Computed values

* stannite Cu2HgSiTe4 (I-42m), self-trapped electron: r²SCAN+rVV10 (remark: no self-trapped carrier was found) energy gain of the trapped state over the delocalized state 0.00 eV
* Ca1 In1 Pd2 (P63/mmc, No. 194): r2SCAN E_f -0.7 eV atom⁻¹
* Ge1 P4 Si1 Zn2 (I-4, No. 82): r2SCAN electron effective mass m* 0.59 m0
* Ga5Al4 (I4/mmm): r2SCAN (remark: elastically unstable) density ρ 5.04 g/cm³
* Au2 Ba1 Sb2 (P21/m, No. 11): r²SCAN+rVV10 ρλ figure of merit along the worst transport axis 51.3 ×10⁻¹⁶ Ω m²
* ScO2 (Fm-3m): r²SCAN+rVV10 volume per atom 11 Å³ per atom
* C15H13FN2O3 (P-1, No. 2): r²SCAN+rVV10 electric field gradient (EFG) V_zz at fluorine nuclei 27.1 ×10²¹ V/m², asymmetry parameter η of the F EFG tensor 0.19
* Cr2 Fe1 V1 (F-43m, No. 216): r2SCAN 3d orbital population per V atom (occupied states) 4.0, occupied V 3d band center relative to the Fermi level -2.02 eV, 3d orbital population per Cr atom (occupied states) 5.1, occupied Cr 3d band center relative to the Fermi level -2.48 eV, 3d orbital population per Fe atom (occupied states) 6.6, occupied Fe 3d band center relative to the Fermi level -3.54 eV
* Au4 Rh1 Sc1 (C2/m, No. 12): r2SCAN electric field gradient (EFG) V_zz at scandium nuclei 0.57 ×10²¹ V/m², asymmetry parameter η of the Sc EFG tensor 0.91, Sc quadrupolar coupling constant C_Q (absolute value) 3.01 MHz, highest-frequency Sc NQR line 0.588 MHz, electric field gradient (EFG) V_zz at rhodium nuclei 9.58 ×10²¹ V/m², asymmetry parameter η of the Rh EFG tensor 0.14
* Ce1 Cr2 Cs1 O8 (C2/m, No. 12): r²SCAN+U volume per atom 20 Å³ per atom
* In1 Rb3 S6 Sc2 (C2/m, No. 12): r²SCAN+rVV10 energy above hull (E_hull) 35 meV/atom, cohesive energy (E_coh) 4.38 eV atom⁻¹, density ρ 3.71 g/cm³
* As4 Pd4 V1 Zr2 (Pm, No. 6): r2SCAN E_f -0.8 eV atom⁻¹
* Ir1 K1 N2 Na2 (Pnnm, No. 58): HSE06 theoretical direct band gap 3.48 eV, theoretical band gap with SOC 3.28 eV, theoretical smallest same-k valence-to-conduction gap with SOC 3.40 eV
* AlGeSe (R-3m), at 300 K: r²SCAN+rVV10 κ_L along a 32 W m-1 K-1, lattice contribution to the b-axis thermal conductivity 32 W m-1 K-1, lattice thermal conductivity along the c axis 2.5 W m-1 K-1
* Tl (0001)/TiSi-terminated Ti5Si3 (0001) (Mn5Si3 structure) interface: r²SCAN+rVV10 work of separation 1.26 J/m2, min(W_sep, 2γ_metal) 0.94 J/m2, wetting angle θ 0 degrees, interfacial spacing d 2.47 Å
* amorphous 68.1Al2O3-31.9HfO2 (mol%): r²SCAN+rVV10 (remark: a learned potential made the glass) density ρ 4.721 g/cm³, Young modulus 161.854 GPa, average cation coordination number 4.987, mean nearest-neighbour bond distance 1.885 Å, formation energy E_f -3.336 eV atom⁻¹
* Al1 Cu1 F6 Fr1 (Imma, No. 74): r2SCAN electron mass parallel to the a-axis 7.4 m0
* Cu (111) on top of YSb (100): r²SCAN+rVV10 work of separation 1.88 J/m2, minimum distance across the interface d_min 2.61 Å, Φ(Cu) − Φ(YSb) 0.865 eV
* SrTmNpO6 (P-31c): HSE06 (remark: 4f levels left out) theoretical direct band gap 3.21 eV, theoretical band gap with SOC 2.85 eV, theoretical smallest same-k valence-to-conduction gap with SOC 2.87 eV
* K1 Te16 Zr12 (P-1, No. 2): r2SCAN E_f -1.1 eV atom⁻¹
* Li4SnPbI8 (P-1): PBEsol average distance between Pb and its 6 nearest neighbours 3.198 Å
* Co2 N1 Zr4 (Fd-3m, No. 227): r2SCAN N quadrupolar coupling constant C_Q (absolute value) 0.090 MHz, highest-frequency N NQR line 0.068 MHz
* BiInO3 (Pcca), holes: HSE06 + SOC max. power factor/τ (T = 300 K) 20 ×10¹⁰ W/(m K² s), max. power factor/τ (T = 600 K) 32 ×10¹⁰ W/(m K² s), max. power factor/τ (T = 900 K) 37 ×10¹⁰ W/(m K² s)
* cubic Laves phase yttrium dialuminide: r2SCAN (remark: metallic, and in good metals electrons carry most of the heat) κ_e at 300 K (Wiedemann–Franz, PBEsol) 21 W m-1 K-1, ratio of bulk to shear moduli (K/G) 1.25, longitudinal acoustic velocity 6.72 km/s, shear wave velocity 4.18 km/s, v_m 4.61 km/s, Debye temperature T_D 504 K, minimum lattice thermal conductivity κ_min 1.1 W m-1 K-1 [expt.: Debye temperature 289 K (MgCu2 type, from Bloch-Grüneisen fit to resistivity, Bloch-Grüneisen resistivity fit)]